DFT results

[EAM (force field)] triclinic Al5Cu (P-1): volume of the unit cell (Z = 1) = 95.17 Å³
[DFT (r2SCAN)] Sc4Pt12B (Im-3m): volume of the unit cell (34 atoms) = 523.6 Å³